Simulation summary

Formula, Space group, Method, Remark, Mixing energy relative to CdZn2Te3 and CdMg2Te3 in the Imm2 structure [meV/atom]
ZnMgCdTe3, "Cm, No. 8", HSE06, doubtful: it includes the strain energy of another functional's geometry, 4.983